First-principles data

r²SCAN+rVV10 predicts that Na(110)/CdCN2(01-12) has a shortest interatomic distance across the interface of 2.41 Å and a dipole-induced potential shift at the interface of -0.375 eV.

r²SCAN+rVV10 predicts that Pm-3m NbO(100) on P-62m TaN(11-20) has a shortest interatomic distance across the interface of 2.17 Å.

r²SCAN+rVV10 gives P213 CoSi(110) on P42/nmc HfO2(100) a shortest interatomic distance across the interface of 1.64 Å and a dipole-induced potential shift at the interface of 2.27 eV.

r²SCAN+rVV10 gives Mo3Ge(100)/NiTiO3(10-11) a shortest interatomic distance across the interface of 2.12 Å and a dipole-induced potential shift at the interface of -0.17 eV.

r²SCAN+rVV10 gives ZrMo2(110)/HgF2(110) a shortest interatomic distance across the interface of 2.09 Å and a dipole-induced potential shift at the interface of -1.81 eV.

r²SCAN+rVV10 predicts that I4/mmm Pt2Si(101) on P212121 GeF2(101) has a shortest interatomic distance across the interface of 2.34 Å and a dipole-induced potential shift at the interface of 1.26 eV.

r²SCAN+rVV10 gives Au(111)/GaP(111)B a shortest interatomic distance across the interface of 2.37 Å and a dipole-induced potential shift at the interface of -0.442 eV.

r²SCAN+rVV10 predicts that RhTe(10-11)/SrZnO2(001) has a shortest interatomic distance across the interface of 2.07 Å and a dipole-induced potential shift at the interface of 1.40 eV.

r²SCAN+rVV10 gives NbAs(001)/Co2FeAl(100), lattice match 2 a shortest interatomic distance across the interface of 2.15 Å.

r²SCAN+rVV10 gives ThSe(100)/PtS2(0001) a shortest interatomic distance across the interface of 2.53 Å and a dipole-induced potential shift at the interface of -3.24 eV.

r²SCAN+rVV10 gives TaN(10-10) [P-6m2]/hexagonal CuAlO2(10-10) a shortest interatomic distance across the interface of 2.11 Å and a dipole-induced potential shift at the interface of 0.70 eV.

r²SCAN+rVV10 predicts that SrAl4O7(001)/InSb(110) has a shortest interatomic distance across the interface of 2.10 Å and a dipole-induced potential shift at the interface of -0.217 eV.

r²SCAN+rVV10 gives DyH2(110)/YNiBi(110) a shortest interatomic distance across the interface of 1.62 Å and a dipole-induced potential shift at the interface of -1.72 eV.

r²SCAN+rVV10 gives NbAu2(10-10)/Ta3N5(001) a shortest interatomic distance across the interface of 2.01 Å and a dipole-induced potential shift at the interface of 0.747 eV.

r²SCAN+rVV10 gives P6/mmm AlB2(10-12) on Pm-3m BaSnO3(100) a shortest interatomic distance across the interface of 1.80 Å and a dipole-induced potential shift at the interface of 0.841 eV.

r²SCAN+rVV10 predicts that FeAl3Si2(100)/ScNbO4(110) has a shortest interatomic distance across the interface of 1.71 Å and a dipole-induced potential shift at the interface of 1.23 eV.